Computed values

C3H14AgClN6OS3 in P-1, #2 | r2SCAN+rVV10 | elastic constant C11 32.4 GPa | elastic constant C12 18.6 GPa | elastic constant C13 10.7 GPa | elastic constant C22 29.4 GPa | elastic constant C23 13.2 GPa | elastic constant C33 27.1 GPa
ThAsSe in P4/nmm, #129 | DFT (r2SCAN) | elastic constant C11 143 GPa | elastic constant C12 63.0 GPa | elastic constant C13 63.7 GPa | elastic constant C33 150 GPa | elastic constant C44 47.5 GPa | elastic constant C66 43.6 GPa
Sr2GeS4 in Ama2, #40 | r2SCAN+rVV10 | elastic constant C44 21.0 GPa | elastic constant C55 19.7 GPa | elastic constant C66 22.0 GPa
BeCdSn2As4 in I-4 | r2SCAN+rVV10 and r2SCAN | elastic constant C16 -0.2 GPa
AgCrO3F in C2/m | DFT (r2SCAN) | elastic constant C46 3.8 GPa
Y6Ru5Cu in Cmmm, #65 | DFT (r2SCAN) | elastic constant C11 173 GPa | elastic constant C12 92.1 GPa | elastic constant C13 67.6 GPa | elastic constant C22 171 GPa | elastic constant C23 70.8 GPa | elastic constant C33 191 GPa
La2Au2SnGe in P3m1, #156 | DFT (r2SCAN) | elastic constant C11 155 GPa | elastic constant C12 72.9 GPa | elastic constant C13 56.6 GPa | elastic constant C33 75.8 GPa | elastic constant C44 42.6 GPa | elastic constant C14 1.5 GPa
Sc2Se3 in R-3, #148 | DFT (r2SCAN) | elastic constant C15 0.1 GPa
Pd2CuAg in P4/mmm | DFT (r2SCAN) | elastic constant C11 189 GPa | elastic constant C12 132 GPa | elastic constant C13 140 GPa | elastic constant C33 188 GPa | elastic constant C44 76.8 GPa | elastic constant C66 68.3 GPa
SrGeO3 in C2/c | DFT (r2SCAN) | elastic constant C46 -8.7 GPa
AgZnGaF6 in P-31c | DFT (r2SCAN) | elastic constant C11 117 GPa | elastic constant C12 72.8 GPa | elastic constant C13 41.6 GPa | elastic constant C33 49.6 GPa | elastic constant C44 14.7 GPa | elastic constant C15 6.6 GPa
Sc2PtS in Cmcm | DFT (r2SCAN) | elastic constant C44 61.4 GPa | elastic constant C55 79.7 GPa | elastic constant C66 32.3 GPa